MgScCuZn in F-43m was studied in SCAN, where its conventional cell volume equals 263.6 Å³, its number of formula units Z equals 4 and its volume per atom equals 16.47 Å³. Within r²SCAN+rVV10, NbRe2Sb in Fm-3m is found to have a conventional cell volume (16 atoms) of 261.8 Å³ and a volume per atom of 16.36 Å³. Within r2SCAN, Y5MgIn3 in P6_3/mcm is found to have a conventional cell volume of 496.3 Å³ and a number of formula units Z of 2. Within PET-OMat-S (machine-learned potential), Pb3ZnSeTe3 in P3m1 is found to have a conventional cell volume of 321.1 Å³ and a number of atoms in the cell of 8. Within r²SCAN+rVV10, Sn4SeS3C4N4F4 in Pm is found to have a conventional cell volume (20 atoms) of 391.2 Å³ and a volume per atom of 19.56 Å³. BaCa3Pd2O6 in C2 was studied in PBEsol, where its conventional cell volume (24 atoms) equals 338.1 Å³. Within SevenNet-0 (machine-learned potential), Sc3Au2Zn4 in C2/m is found to have a conventional cell volume of 327.8 Å³ and a number of formula units Z of 2. PtTeBr2 in P-1 was studied in r²SCAN+rVV10, where its conventional cell volume (Z = 2) equals 214.5 Å³. Within TPSS, rock-salt ZrN is found to have a conventional cell volume (8 atoms) of 96.81 Å³. Within HSE06+D3, Hg3(BF4)2F4 in P-1 is found to have a conventional cell volume of 249.1 Å³ and a number of formula units Z of 1. CoCu3Ni in Cm was studied in r²SCAN+rVV10, where its conventional cell volume (Z = 2) equals 111.0 Å³. Ti2CN in P6_3/mmc was studied in r2SCAN, where its conventional cell volume equals 79.84 Å³ and its number of atoms in the cell equals 8. Within HSE06, BaMgO2 in P3_121 is found to have a conventional cell volume of 202.8 Å³, a number of formula units Z of 3 and a volume per atom of 16.90 Å³. Within PET-MAD-S 1.6 (machine-learned potential), Al5InN6 in C2/m is found to have a conventional cell volume of 217.2 Å³ and a number of atoms in the cell of 24. Within r2SCAN, LiMgRhAu in F-43m is found to have a conventional cell volume of 232.0 Å³ and a number of formula units Z of 4. Within PBE+D3, VI2 in P-3m1 is found to have a conventional cell volume of 90.39 Å³ and a number of atoms in the cell of 3. CoAu3Ta4 in P-3m1 was studied in LDA, where its conventional cell volume (Z = 1) equals 145.6 Å³. Sc3AsO6 in P-1 was studied in r²SCAN+rVV10, where its conventional cell volume (Z = 2) equals 261.4 Å³. Within GFN1-xTB (tight binding), InGaN2 in R3m is found to have a conventional cell volume (hexagonal axes) of 179.3 Å³, a number of atoms in the cell of 12 and a volume per atom of 14.94 Å³. CaCuSn in P-6m2 was studied in r2SCAN, where its conventional cell volume equals 67.98 Å³ and its number of atoms in the cell equals 3. SnW2MoS8 in P3m1 was studied in PBE+D3(BJ), where its conventional cell volume equals 220.6 Å³ and its number of atoms in the cell equals 12. Within r2SCAN, Ta2B in I4/mcm is found to have a conventional cell volume (12 atoms) of 163.0 Å³. Within r2SCAN, Mn6AlSi in P4/mmm is found to have a conventional cell volume (Z = 1) of 101.4 Å³ and a volume per atom of 12.67 Å³. Within r2SCAN, HgOsO4 in Cmmm is found to have a conventional cell volume of 161.6 Å³ and a number of atoms in the cell of 12.